DFT-r2SCAN run on Cs₂OsWO₈ (I4̄2m, #121) finished: unit cell volume (24 atoms) = 521.3 Å³
r2SCAN+rVV10 run on K₂HfTe₂Br (P3̄m1, #164) finished: conventional cell volume = 188.4 Å³, number of atoms in the cell = 6, volume per atom = 31.40 Å³
MACE-MPA-0 (machine-learned potential) run on Hf₃MoN₂ (Imm2, #44) finished: unit cell volume (Z = 2) = 177.3 Å³
SevenNet-l3i5 (machine-learned potential) run on Ba₂Cu₂AsSbF₂ (P4mm, #99) finished: cell volume V (8 atoms) = 179.4 Å³, volume per atom = 22.42 Å³
DFT-r2SCAN run on AgZnPSO₃ (P1, #1) finished: unit cell volume = 112.2 Å³, number of atoms in the cell = 7, volume per atom = 16.02 Å³
DFT-PBE run on ScZrTiTaO₈ (I4̄, #82) finished: volume of the unit cell = 260.6 Å³, number of formula units Z = 2
r2SCAN+SOC run on Ba₃MgAg₂ (P4/mmm, #123) finished: unit cell volume = 219.1 Å³, number of atoms in the cell = 6
LAK run on SrNbO₂S (P4/mmm, #123) finished: volume of the conventional unit cell (5 atoms) = 85.41 Å³
DFT-HSE06 run on cubic perovskite SrFeO3 (Pm-3m) finished: unit cell volume (Z = 1) = 56.39 Å³
r2SCAN+D3(BJ)-ATM run on TiMo₂RuN₄ (P3̄m1, #164) finished: unit cell volume (Z = 1) = 78.46 Å³
r2SCAN+rVV10 run on ScInBr6 (R3) finished: unit cell volume (hexagonal axes) = 731.5 Å³, number of atoms in the cell = 24
PET-OMat-S (machine-learned potential) run on Rb₂LiYF₆ (Fm3̄m, #225) finished: unit cell volume (40 atoms) = 654.1 Å³
r2SCAN+D3(BJ) run on BaSr (Cmmm, #65) finished: cell volume = 234.1 Å³, number of formula units Z = 2, volume per atom = 58.52 Å³
DFT (LDA) run on monoclinic ZrO₂ finished: unit cell volume (Z = 4) = 135.9 Å³
r2SCAN+D4 run on Ga₂SeS (R3m, #160) finished: unit cell volume (hexagonal axes) = 277.4 Å³, number of formula units Z = 3, volume per atom = 23.12 Å³
mBEEF run on Mg₂AuCu (P4/mmm, #123) finished: cell volume V = 64.58 Å³, number of atoms in the cell = 4